Computed values

Task: estimate the r2SCAN result for Mg6PtGa2 (space group P-62m).
Answer: N(E_F) with SOC 0.36 per eV per atom

Q: What does r2SCAN give for Zr5Pb3O (space group P63/mcm)?
A: The N(E_F) with SOC is 0.59 per eV per atom.

Task: estimate the r2SCAN result for hexagonal CeIr₃Si₂ (space group P6/mmm, no. 191).
Answer: N(E_F) with SOC 0.65 per eV per atom

Q: What does r2SCAN give for TaPt3 (space group P63/mmc)?
A: The N(E_F) with SOC is 0.45 per eV per atom and the cohesive energy including spin-orbit coupling is 6.46 eV/atom.

Q: What does r2SCAN give for RhPtCu2 (space group C2/m)?
A: The N(E_F) with SOC is 0.90 per eV per atom and the cohesive energy including spin-orbit coupling is 4.62 eV/atom.

Task: estimate the r2SCAN result for hexagonal NiTe.
Answer: N(E_F) with SOC 0.62 per eV per atom

Q: What does r2SCAN+rVV10 give for monoclinic Na₂ThPa₂Te₆ (space group C2/m, no. 12)?
A: The N(E_F) with SOC is 0.77 per eV per atom.

Task: estimate the r2SCAN result for monoclinic Mg₂Ag₂Au₃ (space group C2/m, no. 12).
Answer: N(E_F) with SOC 0.25 per eV per atom

Task: estimate the r2SCAN result for monoclinic V₄W₅Mo₄ (space group C2/m, no. 12).
Answer: N(E_F) with SOC 0.47 per eV per atom

Q: What does r2SCAN give for YCuSb2 (space group P4/nmm)?
A: The N(E_F) with SOC is 0.29 per eV per atom.

Q: What does r2SCAN give for rhombohedral Mg₂Zr₂Pt₃ (space group R3m, no. 160)?
A: The N(E_F) with SOC is 0.19 per eV per atom and the cohesive energy including spin-orbit coupling is 5.24 eV/atom.

Q: What does r2SCAN give for monoclinic TaMo₆ (space group C2/m, no. 12)?
A: The N(E_F) with SOC is 0.47 per eV per atom.